First-principles data

crystal  symmetry  system  method  result
Zr5Co2Pd13  P4/m  double counting: fixed, bands: pbesol, kelvin: 600  PBEsol+DMFT at 600 K with a fixed double counting  share of the density of states projected onto magnetic ions at the poorer gap edge in dynamical mean-field theory (0 if there is no gap or a wide band sets it) 0.00 %
Nb3B2As  P63/mmc  -  r2SCAN meta-GGA  number of 4d electrons per niobium atom in filled states 4.1; centre of gravity of the occupied Nb 4d states with respect to the Fermi energy -3.11 eV; number of 2p electrons per boron atom in filled states 2.4; centre of gravity of the occupied B 2p states with respect to the Fermi energy -2.94 eV; number of 4s electrons per arsenic atom in filled states 1.5; centre of gravity of the occupied As 4s states with respect to the Fermi energy -11.72 eV
Ba4YZn5  P4/mmm  -  r2SCAN meta-GGA  mean Bader charge on barium atoms 1.03 e; mean Bader charge on yttrium atoms 1.46 e; mean Bader charge on zinc atoms -1.11 e
W3TeO12  P1  -  r2SCAN meta-GGA  effective mass of holes at an angle of 13° to [110] 2.1 m0; effective mass of holes at an angle of 15° to [1−10] 2.5 m0; hole effective mass at 2 degrees from the direction perpendicular to the ab plane 33 m0
BaSrGa2Si2  P-3m1  -  r2SCAN meta-GGA  partial DOS of Ba 5d states at EF per eV and Ba atom 0.66; partial DOS of Sr 4d states at EF per eV and Sr atom 0.51; partial DOS of Ga 4s states at EF per eV and Ga atom 0.021; partial DOS of Ga 4p states at EF per eV and Ga atom 0.27; partial DOS of Si 3p states at EF per eV and Si atom 0.15
In4Se3  Pnnm  V_In⁰ center, In-rich  r²SCAN+rVV10  formation enthalpy 0.66 eV
K2Th2Se5  Cmce  -  r²SCAN+rVV10  mean atomic volume 29.2 Å^3/atom
Ba2ZnBi2  Ibam  Ba_i center, in the growth that favours it most  r²SCAN+rVV10 with HSE06 band edges  charge-state +2 formation energy (EF at the VB maximum) 2.34 eV; charge-state +1 formation energy (EF at the VB maximum) 2.81 eV; charge-state 0 formation energy (EF at the VB maximum) 3.34 eV